SrAu10In (space group Pmmm) was studied in r²SCAN, where its unscreened Drude plasma frequency ħω_p equals 4.73 eV, its minimum principal-axis bare plasma energy ħω_p,min equals 4.03 eV, its plasmonic quality factor −ε<sub>1</sub>/ε<sub>2</sub> at 633 nm equals 0.61, its α<sub>s</sub> (opaque sample) equals 33 %, its visible light transmittance of a 10 nm film equals 35 % and its hyperbolic bandwidth equals 0.00 eV. Within PBEsol, HfTiRhAu3 (space group P4mm) (2 + 2 superlattice) is found to have a DOS within ~0.4 eV of E<sub>F</sub> of 0.566 states/eV per atom. Within HSE06 + spin-orbit coupling, electrons in monoclinic Tl<sub>2</sub>Au<sub>2</sub>P<sub>2</sub>Se<sub>6</sub> (space group C2/m) is found to have a Seebeck coefficient at 900 K and a carrier concentration of 1e+18 cm⁻³ of -606 μV K⁻¹, a Seebeck coefficient at 900 K and a carrier concentration of 1e+19 cm⁻³ of -409 μV K⁻¹, a Seebeck coefficient at 900 K and a carrier concentration of 1e+20 cm⁻³ of -220 μV K⁻¹ and a Seebeck coefficient at 900 K and a carrier concentration of 1e+21 cm⁻³ of -73 μV K⁻¹. Within HSE06, a random alloy of SrZr<sub>0.625</sub>Hf<sub>0.375</sub>O<sub>3</sub> (space group Pnma) is found to have a calculated bandgap energy of 5.58 eV.